Computed values

When SiO2 in P21 is calculated with DFT (LDA), the unit cell volume is 154.0 Å³, the number of formula units Z is 4 and the volume per atom is 12.83 Å³. We ran DFT-r2SCAN on CuPN2 in I-42d and found that its conventional cell volume is 153.3 Å³ and its number of atoms in the cell is 16. When NbMo3SSe7 in P3m1 is calculated with GFN1-xTB (tight binding), the unit cell volume is 229.2 Å³ and the number of formula units Z is 1. When Ta8Ge in I4/mmm is calculated with MS-B86bl, the unit cell volume is 314.7 Å³ and the number of formula units Z is 2.